First-principles data

At the r2SCAN meta-GGA level, monoclinic aluminum titanium niobium oxide (AlTiNbO6) (space group Pc) shows a unit-cell volume of 186.7 Å³ and a number of formula units Z of 2.